Calculated properties

Compound  Space group  System  Theory  Remark  Energy of formation [eV]
VGe2  I4/mmm  neutral Vac_V, 27-atom simulation cell, V-rich chemical potentials  r2SCAN meta-GGA  -  3.01
PdAu3Ag5Sn3  P3m1  neutral Ag vacancy (site 3 of 5), 48-atom cell, from the pure elements  r2SCAN+SOC  doubtful: it includes the strain energy of another functional's geometry  1.14
rock-salt PbSe  Fm-3m  neutral V_Pb, under lead-rich conditions  r2SCAN+rVV10  -  1.99
Ta6Mo5Co  Immm  neutral Mo vacancy (site 3 of 3), 24-atom cell, from the pure elements  r2SCAN meta-GGA  -  2.93
ordered In2S1.5Se1.5  Cm  neutral V_In (site 3 of 4), 30 atoms per supercell, pure elements as reference  PET-OMat-S (machine-learned potential)  -  3.72
C16H12Ag2N8  P-1  neutral V_Ag, under silver-rich conditions  r2SCAN+rVV10  -  1.62
Ga4Al2PAs5  P1  neutral Al vacancy (site 1 of 2), 24-atom cell, from the pure elements  PET-MAD-S 1.6 (machine-learned potential)  -  4.17
LaPd2Si2  I4/mmm  neutral V_Si, under silicon-rich conditions  r2SCAN meta-GGA  -  2.16